Calculated properties

When AuCu₂K₂I₆ in C2/m, no. 12 is calculated with r²SCAN+rVV10, the volume per atom is 35.5 A^3/atom.
We ran r2SCAN meta-GGA on GaTlLi₂Te₄ in I4̄, no. 82 and found that its volume per atom is 32.3 A^3/atom.
We ran r2SCAN meta-GGA on Ni4Se3S in Pmn21 and found that its density of electronic states at ε_F is 0.68 per eV per atom.
We ran r2SCAN meta-GGA on MoZrN₂(101̄5) in P6₃/mmc, no. 194 and found that its WF is 3.71 eV.
When orthorhombic calcium silicon nitride (at 300 K) is calculated with r2SCAN meta-GGA, the third- to second-order force ratio F_3/F_2 in percent at classical thermal displacements is 13, the percent 4-phonon contribution to τ⁻¹ of heat-carrying phonons is 9 and the tunnelling contribution as a percentage of thermal conductivity is 32.
When KSbB₂O₆ in Cc, no. 9 is calculated with r2SCAN meta-GGA, the mean atoms-in-molecules (AIM) charge on K is 0.89 e, the mean atoms-in-molecules (AIM) charge on Sb is 3.19 e, the mean atoms-in-molecules (AIM) charge on B is 2.42 e and the mean atoms-in-molecules (AIM) charge on O is -1.49 e.
When MnSrNa₂Br₈ in P2/m, no. 10 is calculated with r²SCAN+U+rVV10, the magnetization M is 0.25 μ_B/atom.
We ran SevenNet-l3i5 (machine-learned potential) on La₃MgO in Pm3̄m, no. 221 (remark: without LO-TO splitting) and found that its top zone-centre optical mode is 282 cm-1.
When gold (Au) in R3̄m, no. 166 is calculated with r2SCAN meta-GGA, the bulk modulus B is 153 GPa. In the lab, Au (fcc, Fm-3m) shows a bulk modulus of 180 GPa.
We ran r2SCAN meta-GGA on Nb₁₁Ti in Cmmm, no. 65 and found that its density of states within about 0.4 eV of the Fermi energy is 1.413 states/eV per atom.
We ran r²SCAN + SOC on Sn₂Zr₃S₈ in C2/m, no. 12 (remark: The undoped crystal's own electrons and holes change the coefficient by 10 μV/K or more up to 10¹⁸ per cm³ at 600 K and up to 10¹⁹ at 900 K, and the second set's often at heavier doping and lower temperature too. Those values hang on the gap, and on giving electrons and holes the same relaxation time. r2SCAN usually makes a gap too narrow. HSE06 gives these bands a gap of 1.03 eV) and found that its n_i at 600 K is 1.3e+17 cm^-3 and its n_i at 900 K is 2.5e+18 cm^-3.
When Al₂Cu₄La₃ in C2/m, no. 12 is calculated with r2SCAN meta-GGA, the absorption cross section per unit volume of a small sphere in water from 400 to 700 nm is 23 μm²/μm³ and the absorption cross section per unit volume of a small sphere in water from 700 to 1350 nm is 4.4 μm²/μm³.